First-principles data

Formula	Symmetry	Method	Remark	Result
Ca1 Cd2 Cs2 S4	C2/m	MACE-MPA-0 (machine-learned potential)	-	cell volume (18 atoms) 544.9 Å³
Bi1 Nb5	Cmmm	SevenNet-l3i5 (machine-learned potential)	doubtful: it relaxed to a cell whose proportions differ from the given one's by over 8%	cell volume (Z = 2) 231.4 Å³
Br2 Ca2 Te1	P$\bar{3}$m1	r²SCAN+rVV10	-	cell volume (5 atoms) 160.9 Å³
Se2 Sn1 Sr1	P4/mmm	MS0	-	cell volume 117.4 Å³; number of formula units Z 1; volume per atom 29.35 Å³
Ag4Mg2Ge2Te5S3	P1	PET-MAD-S 1.6+D3(BJ) (machine-learned potential)	-	cell volume (16 atoms) 435.0 Å³; volume per atom 27.19 Å³
CuCdVF6	P-31c	PBE+U	-	cell volume 249.7 Å³; number of formula units Z 2
Ag1 Au2 Cu1 In2	P3m1	PBEsol	-	cell volume 104.7 Å³; number of atoms in the cell 6
TaMoSe4	P-6m2	LDA	-	cell volume 120.6 Å³; number of formula units Z 1
C1 S1 Si1 Zn1	P3m1	MACE-MPA-0 (machine-learned potential)	-	cell volume (4 atoms) 58.14 Å³
Pd2PtCd2Se8	C2/m	r2SCAN	-	cell volume 610.8 Å³; number of formula units Z 2; volume per atom 23.49 Å³
CdI2-type tin diselenide	-	optB88-vdW	-	cell volume 80.37 Å³; number of atoms in the cell 3
In3Sc2Os	P4/mmm	r²SCAN+SOC	-	cell volume (Z = 1) 132.7 Å³; volume per atom 22.11 Å³
S3 Se4 Te1 Zn8	R3m	r2SCAN	-	cell volume (hexagonal axes, 48 atoms) 1065 Å³
TiSi2O6	C2	PBEsol	-	cell volume 264.3 Å³; number of formula units Z 2
Ca5 Ni2 Sb1	I4/mcm	r2SCAN	-	cell volume 864.6 Å³; number of formula units Z 4
YCrWO6	Pna21	r2SCAN	-	cell volume (36 atoms) 411.5 Å³
K5 Na3 Nb5 O24 Ta3	P1	r2SCAN	-	cell volume 507.6 Å³; number of formula units Z 1
Ag3 Cu3 Mo2	Amm2	r²SCAN+SOC	-	cell volume (Z = 2) 238.6 Å³; volume per atom 14.91 Å³
Pb1 S1 Se1 Sn1	Pmm2	PET-OMat-S (machine-learned potential)	-	cell volume 112.9 Å³; number of atoms in the cell 4
CsCdTl3	I-4m2	r2SCAN	-	cell volume 353.6 Å³; number of atoms in the cell 10
I4 K1 Rb3	Pm$\bar{3}$m	PBEsol	-	cell volume 379.0 Å³; number of formula units Z 1; volume per atom 47.38 Å³
Ni$_{3}$Al (trinickel aluminide)	Pmmn	MACE-MPA-0 (machine-learned potential)	-	cell volume 90.91 Å³; number of atoms in the cell 8; volume per atom 11.36 Å³
Cd2SiTe4	I-4	r2SCAN	-	cell volume 464.8 Å³; number of atoms in the cell 14; volume per atom 33.20 Å³
Ga1 Mn1 Ni2	P4/mmm	LDA	-	cell volume (Z = 1) 45.12 Å³; volume per atom 11.28 Å³
CsCl-type TmCd	Pm$\bar{3}$m	HSE06+D3	-	cell volume 47.36 Å³; number of atoms in the cell 2
Mg3 O4 Zn1	Pm$\bar{3}$m	PBEsol+D3(BJ)	-	cell volume 74.55 Å³; number of formula units Z 1
Bi1 Se1 Th1	P4/nmm	r2SCAN	-	cell volume 170.2 Å³; number of formula units Z 2
Al1 Cu1	P4/nmm	EAM (force field)	-	cell volume (Z = 2) 55.36 Å³
K2EuGeSe5	P21/c	vdW-DF2	it relaxed far from the starting structure	cell volume (Z = 4) 1145 Å³; volume per atom 31.80 Å³
ZrTiC2	C2/m	PET-OMAD-S (machine-learned potential)	-	cell volume 181.7 Å³; number of formula units Z 4
Ga4 In1 Ir1 La1	P4/mmm	SevenNet-l3i5 (machine-learned potential)	-	cell volume 144.3 Å³; number of atoms in the cell 7
Au3 Bi2 Cs3	R$\bar{3}$m	r2SCAN	-	cell volume (hexagonal axes) 928.8 Å³; number of atoms in the cell 24